Calculated properties

According to r²SCAN+rVV10, BiBO3 (space group R-3c) has a bulk modulus B of 136 GPa.
At the r²SCAN with spin–orbit coupling level, half-Heusler LiMgAs shows an equilibrium electron-hole pair density of the undoped crystal at 900 K of 2.7e+15 cm^-3.
At the r²SCAN+rVV10 shifted to the HSE06 gap level, Ge1 Se4 Tl2 Zn1 (space group #121) shows a refractive index at 589 nm (E ⊥ c) of 3.57 and an index of refraction along c at a wavelength of 589 nm of 3.56.
At the DFT (r2SCAN) level, Nb1 Pd9 V2 (space group #123) shows a formation energy from the elements of -0.3 eV atom⁻¹.
According to r²SCAN+rVV10, Cmcm Ta<sub>3</sub>N<sub>5</sub>(001) deposited on Pnma MoO<sub>3</sub>(100) has a work of separation (WoS) of 0.965 J/m^2, a shortest interfacial contact distance of 2.07 Å and an interface dipole potential step ΔV of -1.76 eV.
At the DFT (r2SCAN) level, a dilute Cu impurity in Ni2 S6 Ta9 (space group #189) (remark: it replaces Ni) shows a solution energy at the solubility limit of 0.18 eV and a solute relaxation volume of 0.5 Å³ per solute atom.
At the r²SCAN with HSE06 band edges level, a Mo/Si(001) Schottky contact (remark: this method failed a lab check: a barrier's change between two nitrides or other such compounds on Si or Ge) shows an n-type SBH of 0.439 eV and a p-type SBH of 0.680 eV. In the lab, Mo on Si shows a Schottky barrier for electrons of 0.68 eV (300 K, n-type, approximate) and a Schottky barrier for holes of 0.42 eV (p-type diffused guard ring, heavily doped).
At the vdW-DF2 level, As1 Te1 Y1 (space group #129) (at 4.5 GPa) shows a calculated band gap of 0.0 eV.
At the DFT (r2SCAN) level, Br1 Ca4 Cl1 H6 (space group #12) (+0.75% biaxial strain in the (010) plane) shows a lowest zone-center optical phonon frequency (negative if imaginary) of 96.62 1/cm, an average high-frequency dielectric constant of 4.248 and a zero-frequency electronic refractive index (directional average) of 2.061.
According to DFT (r2SCAN), CaMg3Pd (space group Pnma) has a palladium 4d occupation number per atom of 9.7 and a band center ε_4d − E<sub>F</sub> of occupied Pd states of -3.33 eV.
According to DFT (r2SCAN), wurtz-stannite Ag<sub>2</sub>ZnSiS<sub>4</sub> has a lowest zone-center optical phonon frequency (negative if imaginary) of 34.90 1/cm, an average high-frequency dielectric constant of 5.812 and a zero-frequency electronic refractive index (directional average) of 2.411.
According to hybrid DFT (HSE06), the Ta 4f7/2 core level of AlTa3N4 (space group Pm-3m) has a core-electron binding energy (CEBE) measured from the Fermi level of 23.72 eV.
At the DFT (r2SCAN) level, Ir1 Rh1 V2 (space group #38) shows a product of resistivity and electron mean free path along the least favourable axis of 23.9 ×10⁻¹⁶ Ω m².
At the DFT (r2SCAN) level, B8 C4 Mo7 Sc4 V1 (space group #38) shows a G of 181 GPa and a Young modulus of 442 GPa.
According to r²SCAN+rVV10, Ce1 Na3 Np2 Se6 (space group #12) has a net spin moment of 0.8 μ_B/atom.
At the r²SCAN with spin–orbit coupling level, holes in (NH4)2SrFe(CN)6 (space group P21/c) (remark: The holes are so heavy that they may hop rather than move in bands, which the calculation assumes) shows a Seebeck coefficient (1e+18 cm⁻³ doping, 900 K) of 841 μV/K, a Seebeck coefficient (1e+19 cm⁻³ doping, 900 K) of 642 μV/K, a Seebeck coefficient (1e+20 cm⁻³ doping, 900 K) of 444 μV/K and a Seebeck coefficient (1e+21 cm⁻³ doping, 900 K) of 244 μV/K.
According to DFT (r2SCAN), Pt6Cu5P (space group C2/m) has a formation energy from the elements of -0.2 eV atom⁻¹.
At the DFT (r2SCAN) level, Ba1 Ca1 Mg1 Sr1 (space group #99) shows a V<sub>zz</sub>(Ba) of -3.46 ×10²¹ V/m², a η<sub>Q</sub>(Ba) of 0.00, an absolute value of the nuclear quadrupole coupling constant of barium of 19.7 MHz, a max. NQR freq. (Ba) of 9.87 MHz, a V<sub>zz</sub>(Sr) of 0.88 ×10²¹ V/m² and a η<sub>Q</sub>(Sr) of 0.00.
At the r²SCAN+rVV10 level, Fm-3m GdSb(100) on Fd-3m Ag2MoO4(110) shows a shortest interfacial contact distance of 2.15 Å and an interface dipole potential step ΔV of -1.23 eV.
At the r²SCAN+rVV10 level, Rb2TlAs (space group P21/m) shows a G of 7.7 GPa, a Young modulus of 20.1 GPa, a transverse contraction ratio of 0.30, a ρ of 4.84 g/cm3, an incompressibility K of 16.3 GPa and a universal elastic anisotropy (A<sub>U</sub>) of 1.8.
At the DFT (r2SCAN) level, CuInHfS4 (space group Imma) (at 300 K) shows a 50% thermal conductivity accumulation frequency of 31 1/cm and a 90% thermal conductivity accumulation frequency of 90 1/cm.
According to DFT (PBEsol), TiWZn4 (space group F-43m) has a calculated band gap of 0.0 eV.
At the DFT (r2SCAN) level, Ag3 Au2 Cu4 (space group #12) shows a 400–700 nm absorption cross section per volume of a sphere in water in the small-particle limit of 32 μm²/μm³ and a 700–1350 nm absorption cross section per volume of a sphere in water in the small-particle limit of 0.94 μm²/μm³.
According to r²SCAN+rVV10, Mn2Co3NiAu2N (space group Fmm2) (-2.25% biaxial strain in the (001) plane) has a net spin moment of 1.4 μ_B/atom.